Simulation summary

Formula & Symmetry & Functional & Third-law entropy at 298.15 K [J/(mol K)] \\
\hline
MgHfN$_{2}$ & R$\bar{3}$m & DFT-PBEsol & 70.56 \\